- YIn$_{31}$Te$_{32}$S$_{16}$ [Cm]: HSEsol unit-cell volume (Z = 2) 5194 Å³
- titanium thallium nitride Ti$_{2}$Tl$_{2}$N [P6$_{3}$/mmc]: DFT-r2SCAN unit-cell volume (10 atoms) 171.9 Å³
- GaAlB2N4 [Amm2]: SevenNet-l3i5+D3(BJ) (machine-learned potential) unit-cell volume 131.9 Å³, number of formula units Z 2
- Zr$_{3}$TeS$_{2}$ [R32]: PET-MAD-S 1.6 (machine-learned potential) unit-cell volume (hexagonal axes, Z = 3) 363.2 Å³
- SnGe$_{6}$Te$_{8}$ [R$\bar{3}$]: r2SCAN+rVV10 unit-cell volume (hexagonal axes) 1391 Å³, number of atoms in the cell 45, volume per atom 30.92 Å³
- intermetallic Zr$_{2}$MoIn [Fm$\bar{3}$m]: DFT-r2SCAN unit-cell volume (16 atoms) 325.3 Å³
- intermetallic GdPd$_{2}$Sn$_{3}$ [Pbcm]: PBE+U unit-cell volume (24 atoms) 541.2 Å³, volume per atom 22.55 Å³
- intermetallic TmHo$_{3}$Mn$_{8}$ [Cm]: DFT-PBE unit-cell volume (24 atoms) 399.1 Å³